{"formula": "monoclinic Zn6Au3Cu", "sg": "#11", "xc": "r2SCAN meta-GGA", "ρλ along the worst axis [×10⁻¹⁶ Ω m²]": 12.4}
{"formula": "YPd3Sb2", "sg": "C2/m", "xc": "r2SCAN meta-GGA", "ρλ along the worst axis [×10⁻¹⁶ Ω m²]": 55.8}
{"formula": "orthorhombic Au3NiLa2", "sg": "#25", "xc": "r2SCAN meta-GGA", "ρλ along the worst axis [×10⁻¹⁶ Ω m²]": 17.1}
{"formula": "tetragonal Ga4Pd3La2Ge", "sg": "#115", "xc": "r2SCAN meta-GGA", "ρλ along the worst axis [×10⁻¹⁶ Ω m²]": 40.4}
{"formula": "orthorhombic Al5Y4Si6", "sg": "#36", "xc": "r2SCAN meta-GGA", "ρλ along the worst axis [×10⁻¹⁶ Ω m²]": 52.6}
{"formula": "NiPt3Te8", "sg": "C2/m", "xc": "r2SCAN+rVV10", "ρλ along the worst axis [×10⁻¹⁶ Ω m²]": 27.5, "current spin polarisation P [%]": 13}
{"formula": "tetragonal Pd9NbY2", "sg": "#123", "xc": "r2SCAN meta-GGA", "ρλ along the worst axis [×10⁻¹⁶ Ω m²]": 37.7}
{"formula": "orthorhombic Mo3YB7", "sg": "#62", "xc": "r2SCAN meta-GGA", "ρλ along the worst axis [×10⁻¹⁶ Ω m²]": 31.9}
{"formula": "orthorhombic NiCu2S4", "sg": "#74", "xc": "r2SCAN meta-GGA", "ρλ along the worst axis [×10⁻¹⁶ Ω m²]": 23.7}
{"formula": "monoclinic Pd6La2As", "sg": "#12", "xc": "r2SCAN meta-GGA", "ρλ along the worst axis [×10⁻¹⁶ Ω m²]": 23.2}
{"formula": "hexagonal Au2RhMg3Y3", "sg": "#189", "xc": "r2SCAN meta-GGA", "ρλ along the worst axis [×10⁻¹⁶ Ω m²]": 23.4}
{"formula": "orthorhombic PdLuGe", "sg": "#44", "xc": "r2SCAN meta-GGA", "ρλ along the worst axis [×10⁻¹⁶ Ω m²]": 47.4}
{"formula": "Nd2Pd3Ge5", "sg": "Ibam", "xc": "r2SCAN meta-GGA", "ρλ along the worst axis [×10⁻¹⁶ Ω m²]": 42.5}
{"formula": "tetragonal Al2Nb3", "sg": "#127", "xc": "r2SCAN meta-GGA", "ρλ along the worst axis [×10⁻¹⁶ Ω m²]": 31.5}
{"formula": "tetragonal ZnPt3Hf2", "sg": "#99", "xc": "r2SCAN meta-GGA", "ρλ along the worst axis [×10⁻¹⁶ Ω m²]": 36.0}
{"formula": "rhombohedral Al6MnTa6", "sg": "#166", "xc": "r2SCAN meta-GGA", "ρλ along the worst axis [×10⁻¹⁶ Ω m²]": 48.2}